DFT results

[r2SCAN meta-GGA] Ti3N [R-3m]: energy released on reaction with solid magnesium = 0.00 eV per Mg atom, first-step magnesium uptake by weight of starting material = 0.0 %